According to r²SCAN, Hf$_{3}$Ni$_{2}$Zn$_{9}$ (space group Immm) has an imaginary part of the interband dielectric function at 0.5 eV of 61, an imaginary part of the interband dielectric function at 0.75 eV of 49, an imaginary part of the interband dielectric function at 1 eV of 44, an imaginary part of the interband dielectric function at 1.25 eV of 32, an imaginary part of the interband dielectric function at 1.5 eV of 25 and an imaginary part of the interband dielectric function at 2 eV of 16. At the r²SCAN level, ScInO$_{3}$ (space group P6$_{3}$/mmc) (at 600 K) shows a median mean free path of heat-carrying phonons of 8.7 nm, a thermal-conductivity-weighted median phonon group velocity of 3.4 km s⁻¹ and a median relaxation time of heat-carrying phonons of 2.3 ps.